First-principles data

When an As vacancy defect in MgAs₂ [I4₁22] is calculated with r²SCAN with HSE06 band edges, the PL FWHM (300 K, hole capture, initial charge -1) is 0.32 eV.

We ran r²SCAN+rVV10 with HSE06 band edges on Se on P's site in BaP3 [C2/m] (site 8j at 0.08 0.27 0.71) and found that its PL FWHM (300 K, hole capture, initial charge 0) is 0.37 eV.

We ran r²SCAN with HSE06 band edges on a Ba vacancy defect in podlesnoite (BaCa₂(CO₃)₂F₂) (remark: further charges may be stable) and found that its PL FWHM (300 K, electron capture, initial charge -1) is 0.81 eV.

We ran HSE06 on a substitutional N impurity at the S site in cubic ZnS (remark: further charges may be stable) and found that its PL FWHM (300 K, electron capture, initial charge 0) is 0.40 eV.

When a substitutional Ti impurity at the Si site in hafnon (HfSiO₄) is calculated with DD-RSH-CAM (remark: further charges may be stable), the PL FWHM (300 K, hole capture, initial charge -1) is 0.85 eV.

We ran r²SCAN with HSE06 band edges on P vacancy in MgCdSi2P4 [I-4] and found that its PL FWHM (300 K, electron capture, initial charge +1) is 0.32 eV.

We ran r²SCAN with HSE06 band edges on a substitutional vanadium impurity at the W site in Sr₃W₂O₉ [C2/c] (remark: further charges may be stable) and found that its PL FWHM (300 K, electron capture, initial charge 0) is 0.80 eV.

When the Al self-interstitial in Al₄TiO₈ [C2/m] is calculated with r²SCAN with HSE06 band edges (remark: further charges may be stable), the PL FWHM (300 K, hole capture, initial charge +2) is 0.66 eV.

We ran r²SCAN with HSE06 band edges on antisite Ir on the Ga sublattice in BiGaIr₂S₆ [P2₁/m] (remark: further charges may be stable) and found that its PL FWHM (300 K, hole capture, initial charge -2) is 0.29 eV.

We ran r²SCAN with HSE06 band edges on Ge on Zr's site in CaZrGeO5 [P-1] (site 1a at 0 0 0) (remark: further charges may be stable) and found that its PL FWHM (300 K, electron capture, initial charge +1) is 0.73 eV.